| crystal | symmetry | theory | result |
|---|---|---|---|
| tetragonal In$_2$LaZn$_2$ | I4/mmm, no. 139 | r²SCAN | interband ε2 (3 eV) 16; interband ε2 (5 eV) 5.8 |
| Chevrel-phase Mo$_6$Se$_8$Tl | - | r²SCAN | interband ε2 (3 eV) 13; interband ε2 (5 eV) 12 |
| tetragonal AgAlZn$_6$ | P4/mmm, no. 123 | r²SCAN | interband ε2 (3 eV) 11; interband ε2 (5 eV) 2.2 |
| monoclinic Al$_7$Ga$_4$Sr$_3$ | C2/m, no. 12 | r²SCAN | interband ε2 (0.5 eV) 91; interband ε2 (0.75 eV) 71; interband ε2 (1 eV) 47; interband ε2 (1.25 eV) 34; interband ε2 (1.5 eV) 29; interband ε2 (2 eV) 30 |
| cubic In$_7$Sc | Fm-3m, no. 225 | r²SCAN | interband ε2 (0.5 eV) 202; interband ε2 (0.75 eV) 103; interband ε2 (1 eV) 63; interband ε2 (1.25 eV) 46; interband ε2 (1.5 eV) 35; interband ε2 (2 eV) 23 |
| orthorhombic Hf$_2$NSnZr | Cmcm, no. 63 | r²SCAN | interband ε2 (3 eV) 13; interband ε2 (5 eV) 8.4 |
| SmIrSi3 | I4mm | r²SCAN | interband ε2 (0.5 eV) 28; interband ε2 (0.75 eV) 28; interband ε2 (1 eV) 33; interband ε2 (1.25 eV) 23; interband ε2 (1.5 eV) 25; interband ε2 (2 eV) 24 |
| Y5SiSe5 | C2/m | r²SCAN+rVV10 | interband ε2 (0.5 eV) 2.1; interband ε2 (0.75 eV) 0.76; interband ε2 (1 eV) 2.6; interband ε2 (1.25 eV) 1.9; interband ε2 (1.5 eV) 3.1; interband ε2 (2 eV) 5.4 |
| orthorhombic Ag$_5$CuZn$_2$ | Amm2, no. 38 | r²SCAN | interband ε2 (0.5 eV) 32; interband ε2 (0.75 eV) 21; interband ε2 (1 eV) 36; interband ε2 (1.25 eV) 19; interband ε2 (1.5 eV) 8.8; interband ε2 (2 eV) 3.8 |
| tetragonal Au$_3$Ba$_2$Bi$_4$Ca | P-4m2, no. 115 | r²SCAN+rVV10 | interband ε2 (3 eV) 13; interband ε2 (5 eV) 6.2 |
| HoNiGe2 | #63 | r²SCAN | interband ε2 (0.5 eV) 47; interband ε2 (0.75 eV) 35; interband ε2 (1 eV) 24; interband ε2 (1.25 eV) 22; interband ε2 (1.5 eV) 18; interband ε2 (2 eV) 16 |
| orthorhombic GdO$_6$Pa$_2$ | Immm, no. 71 | r²SCAN | interband ε2 (3 eV) 0.14; interband ε2 (5 eV) 6.1 |
| monoclinic Pt$_2$Sc$_3$Si$_4$ | C2/m, no. 12 | r²SCAN | interband ε2 (3 eV) 13; interband ε2 (5 eV) 10 |
| monoclinic AsBiSb$_2$Y$_4$ | P2/m, no. 10 | r²SCAN+rVV10 | interband ε2 (0.5 eV) 4.9; interband ε2 (0.75 eV) 1.4; interband ε2 (1 eV) 7.9; interband ε2 (1.25 eV) 15; interband ε2 (1.5 eV) 13; interband ε2 (2 eV) 11 |
| MgNi3Zn2 | P4/mmm | r²SCAN | interband ε2 (3 eV) 6.6; interband ε2 (5 eV) 6.2 |
| Mn2Ni9As | P4/mmm | r²SCAN | interband ε2 (3 eV) 16; interband ε2 (5 eV) 6.5 |
| V6GaSi | Pm-3 | r²SCAN | interband ε2 (0.5 eV) 90; interband ε2 (0.75 eV) 50; interband ε2 (1 eV) 42; interband ε2 (1.25 eV) 40; interband ε2 (1.5 eV) 32; interband ε2 (2 eV) 30 |
| rhombohedral Ca$_2$Cu$_{15}$Zn$_2$ | R-3m, no. 166 | r²SCAN | interband ε2 (3 eV) 8.0; interband ε2 (5 eV) 4.4 |
| orthorhombic GaPdSn | Pnma, no. 62 | r²SCAN | interband ε2 (3 eV) 14; interband ε2 (5 eV) 6.7 |
| orthorhombic PPd$_5$Zn$_2$ | Pbam, no. 55 | r²SCAN | interband ε2 (3 eV) 11; interband ε2 (5 eV) 6.8 |
| trigonal Mo$_2$S$_4$Se$_2$Ti | P3m1, no. 156 | r²SCAN+rVV10 | interband ε2 (0.5 eV) 6.7; interband ε2 (0.75 eV) 9.1; interband ε2 (1 eV) 3.3; interband ε2 (1.25 eV) 3.2; interband ε2 (1.5 eV) 5.5; interband ε2 (2 eV) 4.2 |
| Sc3Ni4As4 | Immm | r²SCAN | interband ε2 (3 eV) 14; interband ε2 (5 eV) 9.6 |
| MgRhCuGa | Pmmm | r²SCAN | interband ε2 (0.5 eV) 37; interband ε2 (0.75 eV) 25; interband ε2 (1 eV) 22; interband ε2 (1.25 eV) 14; interband ε2 (1.5 eV) 8.8; interband ε2 (2 eV) 6.3 |
| tetragonal Bi$_2$InZr | P4/mmm, no. 123 | r²SCAN+rVV10 | interband ε2 (0.5 eV) 40; interband ε2 (0.75 eV) 57; interband ε2 (1 eV) 42; interband ε2 (1.25 eV) 36; interband ε2 (1.5 eV) 26; interband ε2 (2 eV) 20 |